{"compound": "AgCl6Li2Lu", "space_group": "C2/m", "method": "DFT (r2SCAN)", "volume of the conventional unit cell [Å³]": 462.0, "number of formula units Z": 2}
{"compound": "InB4As2P3", "space_group": "R3m", "method": "hybrid DFT (HSE06)", "cell volume V (hexagonal axes) [Å³]": 443.2, "number of formula units Z": 3}
{"compound": "Ge3U", "space_group": "Pm-3m", "method": "MACE-MPA-0 (machine-learned potential)", "cell volume V [Å³]": 76.12, "number of formula units Z": 1}
{"compound": "Na2V2B2O9", "space_group": "P-3", "method": "DFT (r2SCAN)", "cell volume [Å³]": 184.7, "number of atoms in the cell": 15}
{"compound": "Pd4Sb4TeSe3", "space_group": "R3", "method": "DFT (PBEsol)", "conventional cell volume (hexagonal axes, 36 atoms) [Å³]": 776.2}
{"compound": "In6Rh", "space_group": "P4/mmm", "method": "SevenNet-0 (machine-learned potential)", "remark": "doubtful: it relaxed to a cell whose proportions differ from the given one's by over 8%", "unit cell volume (7 atoms) [Å³]": 176.2}
{"compound": "Ba2Ru3Ga8", "space_group": "C2/m", "method": "DFT (r2SCAN)", "conventional cell volume [Å³]": 552.5, "number of atoms in the cell": 26}
{"compound": "VAg2As2", "space_group": "P-4m2", "method": "r²SCAN+rVV10", "unit cell volume [Å³]": 101.7, "number of formula units Z": 1}